At the r²SCAN level, Heusler MnNi2Sb (space group Fm-3m) shows a near-Fermi-level density of states (DOS, window half-width ≈ 0.2 eV) of 0.479 states/eV per atom, an average band velocity magnitude at E$_{F}$ of 4.951 10⁵ m/s, a spin polarisation near the Fermi level of -15.06 % and a maximum local spin moment of 3.849 Bohr magnetons.
According to HSE06, the Mo-Ru-Cu-Rh compound Mo$_{2}$Ru$_{3}$Cu$_{2}$Rh (space group Amm2, orthorhombic) has a near-Fermi-level density of states (DOS, window half-width ≈ 0.2 eV) of 0.502 states/eV per atom.
According to optB86b-vdW, hafnium palladium germanide (HfPdGe) (space group P6$_{3}$mc, hexagonal) has a near-Fermi-level density of states (DOS, window half-width ≈ 0.2 eV) of 0.268 states/eV per atom.
According to WC, the V-Ta compound V$_{5}$Ta (space group P$\bar{6}$2m, hexagonal) has a near-Fermi-level density of states (DOS, window half-width ≈ 0.2 eV) of 1.630 states/eV per atom.